First-principles data

Mn<sub>0.75</sub>Hf<sub>0.25</sub>CoGe in Pnma, substitutionally disordered alloy | r²SCAN | mixing energy 20.3 meV/atom | interaction parameter 0.325 eV per shared site | net spin moment 1.09 μB/atom | density 8.78 g/cm³ | volume above Vegard's law 1.5 %
Ti<sub>0.25</sub>V<sub>0.75</sub>Al<sub>3</sub> in I4/mmm, substitutionally disordered alloy | r²SCAN | mixing energy 6.5 meV/atom | interaction parameter 0.138 eV per shared site | density 3.69 g/cm³ | volume above Vegard's law 0.0 %
Bi<sub>2</sub>S<sub>2.25</sub>Se<sub>0.75</sub> in Pnma, substitutionally disordered alloy | r2SCAN+rVV10 | mixing energy 5.9 meV/atom | interaction parameter 0.053 eV per shared site | density 7.02 g/cm³ | volume above Vegard's law 0.3 %
AlSb<sub>0.927</sub>N<sub>0.073</sub> in F-43m, substitutionally disordered alloy | r2SCAN+rVV10 | mixing energy 106.0 meV/atom | interaction parameter 3.142 eV per shared site | density 4.31 g/cm³ | volume above Vegard's law -0.8 %
La<sub>3</sub>Ir<sub>0.875</sub>Ta<sub>0.125</sub>O<sub>7</sub> in Cmcm, substitutionally disordered alloy | r²SCAN | mixing energy -2.5 meV/atom | interaction parameter -0.256 eV per shared site | density 7.42 g/cm³ | volume above Vegard's law 0.5 %